Computed values

Hf₃Mn₂Ru (Cmmm, No. 65)
functional: r²SCAN
cell volume V: 397.2 Å³
number of formula units Z: 4
volume per atom: 16.55 Å³

MgIn₈ (I4/mmm, No. 139)
functional: HSE12s
cell volume V: 466.5 Å³
number of atoms in the cell: 18

LaAgOS (P3m1, No. 156)
functional: r²SCAN
cell volume V: 88.58 Å³
number of atoms in the cell: 4

KScHf₂O₆ (Pmm2, No. 25)
functional: GGA-PBE
cell volume V (Z = 1): 144.7 Å³

C12H12Br4O2 (C2/c)
functional: r²SCAN+rVV10
cell volume V: 1416 Å³
number of atoms in the cell: 120

In₃Ag₅S₄ (Cm, No. 8)
functional: GGA-PBE
remark: doubtful: it relaxed to a cell whose proportions differ from the given one's by over 8%
cell volume V (Z = 2): 675.9 Å³
volume per atom: 28.16 Å³

CdTi₂O₅ (Cmcm, No. 63)
functional: r²SCAN
cell volume V: 397.8 Å³
number of atoms in the cell: 32
volume per atom: 12.43 Å³

Zr₃InB (Pm3̄m, No. 221)
functional: optPBE-vdW
cell volume V (5 atoms): 102.0 Å³

Li₂CdSiSe₂STe (Cm, No. 8)
functional: r²SCAN
cell volume V: 391.5 Å³
number of formula units Z: 2

CrPdNi₂ (F222, No. 22)
functional: GGA-PBEsol
cell volume V: 189.5 Å³
number of formula units Z: 4

NaBaBSe₃ (C2/m, No. 12)
functional: r²SCAN+rVV10
cell volume V: 620.6 Å³
number of atoms in the cell: 24

B4Ge (R-3m)
functional: revPBE
cell volume V (hexagonal axes): 446.5 Å³
number of atoms in the cell: 45

Li₂BaSrP₂ (Pnnm, No. 58)
functional: HSE06
cell volume V (12 atoms): 285.4 Å³
volume per atom: 23.78 Å³

LaYAl₂ (P4/mmm, No. 123)
functional: PET-MAD-S 1.6 (machine-learned potential)
cell volume V: 102.2 Å³
number of formula units Z: 1

K2PtI6 (Fm-3m)
functional: PET-OMat-S (machine-learned potential)
cell volume V: 1484 Å³
number of atoms in the cell: 36
volume per atom: 41.23 Å³

NaMg₂AlS₄ (I4̄2m, No. 121)
functional: GGA-PBEsol
cell volume V (16 atoms): 359.5 Å³

Tc₂N (P6₃/mmc, No. 194)
functional: rev-vdW-DF2
cell volume V (6 atoms): 67.02 Å³

SrH (P4/nmm)
functional: vdW-DF3-opt2
cell volume V (4 atoms): 103.7 Å³

HfTi4MnNi6 (P-3m1)
functional: GGA-PBE
cell volume V (12 atoms): 164.2 Å³

Pb₃HgSe₄ (P1, No. 1)
functional: GFN1-xTB (tight binding)
remark: doubtful
cell volume V (Z = 2): 405.9 Å³

cubic Rb₂GeF₆ (Fm3̄m, No. 225)
functional: r²SCAN+rVV10
cell volume V (36 atoms): 590.4 Å³
volume per atom: 16.40 Å³

cubic InP (F4̄3m, No. 216)
functional: r²SCAN+SOC
cell volume V (Z = 4): 206.0 Å³

Pb3CdBi (P21/m)
functional: SevenNet-l3i5 (machine-learned potential)
remark: doubtful: it relaxed to a cell whose proportions differ from the given one's by over 8%
cell volume V: 310.2 Å³
number of atoms in the cell: 10
volume per atom: 31.02 Å³

Cs₃NiO₂(O₂)₂ (P1̄, No. 2)
functional: r²SCAN+U
cell volume V: 464.8 Å³
number of atoms in the cell: 20
volume per atom: 23.24 Å³